crystal, symmetry, system, method, remark, result, expt.
C5H5N9O6, "P-1, triclinic", -, r2SCAN+rVV10 shifted to the HSE06 gap, -, direct absorption onset at α = 1 μm⁻¹ 3.65 eV; calculated absorption onset relative to the band gap 0.01 eV; direct absorption onset at α = 10 μm⁻¹ 3.71 eV; absorption coefficient at 589 nm from direct transitions 0.00 per μm; ideal solar cell efficiency for a 0.5 μm thick absorber with direct absorption only 0.7 %, -
Nb3Sb2Te5, I-43m, "O on Te's site, site 12d at 0.25 0.5 0", r2SCAN with HSE06 band edges, -, "zero-phonon line for electron capture in charge state +1 0.83 eV; relaxation energy E_rel (electron capture, initial charge +1) 0.09 eV; average vibrational quantum for electron capture by a centre of charge +1 40 meV; Huang–Rhys factor S (lower bound, electron capture, q = +1) 2.1; classical activation energy for non-radiative electron capture by a centre of charge +1 1.62 eV; emission peak energy for radiative electron capture in charge state +1 0.75 eV", -
(010)-oriented trititanium pentoxide surface, "C2/m, monoclinic", "top layer Ti3O5, then Ti3O5, from the bulk band edges", r2SCAN+U, -, surface ionization potential (IP) 3.88 eV, -
Sr3Si5, Cmcm, -, r2SCAN meta-GGA, -, Sr 4d contribution to N(EF) in states per eV per Sr atom 0.41; Si 3p contribution to N(EF) in states per eV per Si atom 0.32, -
BaCaMn4Bi4, Pm, -, r2SCAN meta-GGA, not the ground state, magnetic moment per atom 1.70 μ_B/atom, -
Zr3Ir, "Cmcm, orthorhombic", 193Ir Mössbauer parameters, r2SCAN meta-GGA, -, iridium isomer shift referenced to metallic iridium 2.61 mm/s, -
Y3Pt4Ga7, "C2/m, monoclinic", -, r2SCAN meta-GGA, -, "L* 82; CIELAB a* (+ red, − green) -1; b* value 5; C* (CIELAB color) 5", -
Ca3Mg4Au4, "Immm, orthorhombic", -, r2SCAN meta-GGA, -, Ca 3d contribution to N(EF) in states per eV per Ca atom 0.49; Au 5d contribution to N(EF) in states per eV per Au atom 0.036, -
Hg3Zn2Te5, "Cm, monoclinic", -, Stillinger-Weber (force field), -, lowest zone-center optical phonon frequency (negative if imaginary) 41.14 1/cm, -
spinel ZnCr2S4, Fd-3m, -, r2SCAN+D3, D3 may have made this false; the highest polar mode's, zone-center TO phonon frequency 376 1/cm, -
thorium(IV) nitride, "R-3m, rhombohedral", -, r2SCAN meta-GGA, -, effective LO phonon energy ħω_LO 65 meV, -
rubidium manganate, "Pnma, orthorhombic", -, HSE06 hybrid DFT, -, calculated minimum direct band gap 1.90 eV, -
zinc-blende GaAs, F-43m, Mo on Ga's site, r2SCAN with HSE06 band edges, -, FWHM at room temperature of the luminescence from hole capture by a centre of charge 0 0.25 eV, -
InGa3As4, P-43m, "Ga vacancy, in the growth that favours it most", r2SCAN+rVV10 with HSE06 band edges, -, formation energy in the +3 charge state with the Fermi level at the valence band maximum 2.51 eV; formation energy in the +2 charge state with the Fermi level at the valence band maximum 2.56 eV; formation energy in the +1 charge state with the Fermi level at the valence band maximum 2.19 eV; formation energy in the 0 charge state with the Fermi level at the valence band maximum 2.83 eV; formation energy in the -1 charge state with the Fermi level at the valence band maximum 3.11 eV; formation energy in the -2 charge state with the Fermi level at the valence band maximum 3.59 eV, -
Ti3FeAs2, "P-4m2, tetragonal", -, r2SCAN+DMFT at 600 K with a fixed double counting, -, magnetic-ion PDOS normalized to the total DOS at the poorer DMFT gap edge (0 when the gap is absent or determined by a wide band) 0.00 %, -
lanthanum diselenide, "C2/m, monoclinic", "neutral La monovacancy, Se-rich environment, 24 atoms per supercell", r2SCAN+SOC, doubtful: it includes the strain energy of another functional's geometry, energy of formation 2.79 eV, -
wurtzite cadmium telluride, "P63mc, hexagonal", "Te interstitial, at the defect's most favorable μ limit", r2SCAN+rVV10 with HSE06 band edges, -, formation energy in the +2 charge state with the Fermi level at the valence band maximum 1.30 eV; formation energy in the +1 charge state with the Fermi level at the valence band maximum 1.27 eV; formation energy in the 0 charge state with the Fermi level at the valence band maximum 1.63 eV; formation energy in the -1 charge state with the Fermi level at the valence band maximum 3.98 eV; formation energy in the -2 charge state with the Fermi level at the valence band maximum 5.28 eV, -
RbHf2Zr2N5, "R3m, rhombohedral", -, r2SCAN meta-GGA, -, degree of elongation of the equilibrium particle shape 1; area fraction of the dominant facet family in the Wulff shape 66 %; E_f of a 5 nm nanoparticle -1.578 eV atom⁻¹; sphericity of the Wulff shape 0.67, -
Ce2NiB10, Pbam, -, r2SCAN meta-GGA, -, "plasma frequency 2.46 eV; rms Fermi velocity ⟨v_F²⟩^(1/2) 2.30 ×10⁵ m/s; interconnect figure of merit ρλ 23.2 ×10⁻¹⁶ Ω m²; minimum plasma energy ħω_p 2.05 eV; ωp,max 2.76 eV; resistivity scaling figure of merit ρλ for the best axis 18.3 ×10⁻¹⁶ Ω m²", -
Hf3Pt, Pm-3n, -, DFT-LDA, -, formation energy -0.59 eV atom⁻¹, -
Ba2MnTaO6, "Pnma, orthorhombic", -, HSE06 hybrid DFT, -, calculated band gap 2.75 eV, -
alpha-manganese telluride, -, -, r2SCAN meta-GGA, -, bulk modulus 54 GPa, bulk modulus = 54 GPa
Si(SeO3)2, "P21/c, monoclinic", -, r2SCAN meta-GGA, without LO-TO splitting, top zone-centre optical mode 888 1/cm, -
Ca2VO4Cl, "Pbcm, orthorhombic", Ca-on-vanadium antisite, r2SCAN with HSE06 band edges, -, "zero-phonon line for hole capture in charge state -1 2.49 eV; relaxation energy E_rel (hole capture, initial charge -1) 1.50 eV; luminescence peak if a centre of charge -1 captures a hole radiatively 1.00 eV; FWHM at room temperature of the luminescence from hole capture by a centre of charge -1 0.67 eV", -